DFT results

Within r2SCAN, SrCu5As2 [Immm, No. 71] is found to have a wavelength at the reflectance minimum of 620 nm and a reflectance R(λ_dip) of 30 %.
Within r2SCAN, ordered Mg0.5Zn1.5Hf [P4/mmm, No. 123] is found to have a wavelength at the reflectance minimum of 460 nm and a reflectance R(λ_dip) of 48 %.
Within r2SCAN, SrCuZnGa [R3m, No. 160] is found to have a wavelength at the reflectance minimum of 400 nm and a reflectance R(λ_dip) of 33 %.
NbRhZn [Imm2, No. 44] was studied in r2SCAN, where its wavelength at the reflectance minimum equals 520 nm and its reflectance R(λ_dip) equals 48 %.
Sc5Cu4Ag [P4/mmm, No. 123] was studied in r2SCAN, where its wavelength at the reflectance minimum equals 470 nm and its reflectance R(λ_dip) equals 29 %.
Ba3Au2Si4 [C2/m, No. 12] was studied in r2SCAN, where its wavelength at the reflectance minimum equals 530 nm and its reflectance R(λ_dip) equals 33 %.
Within r2SCAN, Zr2AuIn [P4/mmm, No. 123] is found to have a wavelength at the reflectance minimum of 410 nm and a reflectance R(λ_dip) of 43 %.
Within r2SCAN, Ca4Ga3Ge [Pmm2, No. 25] is found to have a wavelength at the reflectance minimum of 460 nm and a reflectance R(λ_dip) of 40 %.
La2Ni5Zn5 [Pmmm, No. 47] was studied in r2SCAN, where its wavelength at the reflectance minimum equals 480 nm and its reflectance R(λ_dip) equals 49 %.
Within r2SCAN, Ba2CaCu2 [P4/mbm, No. 127] is found to have a wavelength at the reflectance minimum of 410 nm and a reflectance R(λ_dip) of 43 %.
Within r2SCAN, MgAu2Zn4 [P4_2/mnm, No. 136] is found to have a wavelength at the reflectance minimum of 630 nm and a reflectance R(λ_dip) of 65 %.
Within r2SCAN+rVV10, SrPt2Bi2 [P4/nmm, No. 129] is found to have a wavelength at the reflectance minimum of 470 nm and a reflectance R(λ_dip) of 37 %.
Within r2SCAN, IrGa2Al [Cmcm, No. 63] is found to have a wavelength at the reflectance minimum of 650 nm and a reflectance R(λ_dip) of 44 %.
Within r2SCAN, Ta6RhIr5 [Immm, No. 71] is found to have a wavelength at the reflectance minimum of 730 nm and a reflectance R(λ_dip) of 36 %.
LaRhN3 [Cmmm] was studied in r2SCAN, where its wavelength at the reflectance minimum equals 650 nm and its reflectance R(λ_dip) equals 37 %.
Within r2SCAN, Sc4Pt2Ag3 [P-3m1] is found to have a wavelength at the reflectance minimum of 420 nm and a reflectance R(λ_dip) of 32 %.